Computed values

r2SCAN gives S8SrTa4 (No. 12) (remark: elastically unstable) a C46 of 0.0 GPa.

r2SCAN predicts that Ir3Se4Te2 (No. 12) has a C44 of 60.6 GPa, a C55 of 77.0 GPa, a C66 of 57.2 GPa, a C15 of 11.3 GPa, a C25 of -6.3 GPa and a C35 of 21.3 GPa.

r²SCAN+U gives titanium(II) oxide (No. 1) a C45 of -2.6 GPa, a C46 of 1.3 GPa and a C56 of 3.9 GPa.

r²SCAN+rVV10 predicts that IP7Sr2 (No. 198) has a C11 of 41.1 GPa, a C12 of 30.7 GPa and a C44 of 21.1 GPa.